First-principles data

D023 Al<sub>3</sub>Hf / SCAN / unit-cell volume 266.9 Å³ / number of formula units Z 4